Simulation summary

Formula; Space group; Functional; Unit cell volume (9 atoms) [Å³]
Li2HfF6; P-31m; r2SCAN+D3(BJ); 96.42